Calculated properties

Crystal  Symmetry  Theory  Layer net moment [μB per formula unit]  Layer thickness between outermost nuclei [Å]  Layer strain when freed [%]  Layer spacing in the crystal [Å]  Shortest contact between layers [Å]
PuICl  P3m1  r2SCAN+rVV10  6  3.65  -0.5  6.71  3.91